First-principles data

Crystal & Space group & Method & net magnetic moment μ [μB/atom] \\
\hline
La3CoGe & P2_1/m, #11 & r²SCAN & 0.00 \\
CuPt-type InGaP2 & - & HSE06+D3 & 0.00 \\
Hg2PuCl8 & P-1 & r2SCAN+rVV10 & 0.36 \\
FeAl2(PO4)3 & R3c, #161 & r2SCAN+U & 0.00 \\
NaLiMnS2 & Cm, #8 & HSE06 & 0.00 \\
titanium monotelluride & Pnma, #62 & r²SCAN & 0.00 \\
LiZrCoSi & P-43m, #215 & r²SCAN & 0.21 \\
C18H12CrN3O2 & P-1, #2 & r2SCAN+rVV10 & 0.03 \\